Q: What does HSE06 give for MnPd5 in C2/m, No. 12 (remark: not the ground state)?
A: The magnetic moment is 5.94 μB/formula unit.

Q: What does r2SCAN+U+rVV10 give for CsMgVCl6 in C2, No. 5?
A: The magnetic moment is 2.00 μB/formula unit.

Q: What does r2SCAN+rVV10 give for TlCuHgTeSe in Pnma, No. 62?
A: The magnetic moment is 0.00 μB/formula unit.

Q: What does GGA-PBEsol give for V2Ti4C3N3 in P3m1, No. 156 (remark: doubtful: two programs disagree under PBEsol; another spin order may be lower)?
A: The magnetic moment is 1.72 μB/formula unit.

Q: What does r2SCAN+rVV10 give for Cu3PS4 (copper(I) tetrathiophosphate) in Pmn2_1, No. 31?
A: The magnetic moment is 0.00 μB/formula unit.

Task: estimate the r2SCANh result for MnPdO4 in P-1, No. 2.
Answer: magnetic moment 0.00 μB/formula unit

Task: estimate the r2SCAN+rVV10 result for wadeite (K2ZrSi3O9).
Answer: magnetic moment 0.00 μB/formula unit

Q: What does r²SCAN give for In2AlO4 in C2/m, No. 12?
A: The magnetic moment is 0.00 μB/formula unit.

Task: estimate the HSE06+D3(BJ) result for HfTiVTe6 in P3m1, No. 156 (remark: another spin order may be lower).
Answer: magnetic moment 1.33 μB/formula unit

Q: What does r2SCAN+rVV10 give for KNa2CuO2 in I4/mmm?
A: The magnetic moment is 0.00 μB/formula unit.

Q: What does r2SCAN+U give for Tl4MnPu3O12 in Im-3m, No. 229?
A: The magnetic moment is 11.0 μB/formula unit.

Q: What does BEEF-vdW give for FeNi4Zn3 in P4/mmm, No. 123 (remark: other calculations of this phase find no net moment)?
A: The magnetic moment is 3.49 μB/formula unit.

Task: estimate the r²SCAN result for PbSc2O4 in Cmcm.
Answer: magnetic moment 0.00 μB/formula unit

Q: What does r²SCAN give for ScCo5Ga7 in Imm2, No. 44?
A: The magnetic moment is 6.27 μB/formula unit.

Task: estimate the r²SCAN result for CsCd2Br5 in P31m.
Answer: magnetic moment 0.00 μB/formula unit

Q: What does r2SCANh give for Ca2CuZn2P3 in P6_3/mmc, No. 194?
A: The magnetic moment is 0.00 μB/formula unit.

Task: estimate the r²SCAN result for Ti7Ru3Pt6N3 in Pm-3m, No. 221.
Answer: magnetic moment 0.00 μB/formula unit

Q: What does r2SCAN+rVV10 give for Ba10Tb6O15I8 in P2/m, No. 10 (remark: 4f moments left out)?
A: The magnetic moment is 0.00 μB/formula unit.

Q: What does r²SCAN give for Sc2Ir5GaB2 in P4/mbm, No. 127?
A: The magnetic moment is 0.00 μB/formula unit.

Q: What does r²SCAN give for AgGaCr4Se8 in F-43m?
A: The magnetic moment is 12.00 μB/formula unit.

Q: What does r²SCAN give for HgBr2 (mercury dibromide) in I4/mmm, No. 139?
A: The magnetic moment is 0.00 μB/formula unit.

Q: What does r²SCAN give for Mn2NbO6 in P4_2/mnm, No. 136?
A: The magnetic moment is 0.00 μB/formula unit.

Q: What does r2SCAN+rVV10 give for BaMgBi2 in I4/mmm?
A: The magnetic moment is 0.00 μB/formula unit.

Q: What does r²SCAN give for Mn2FeOs5 in Amm2, No. 38?
A: The magnetic moment is 1.24 μB/formula unit.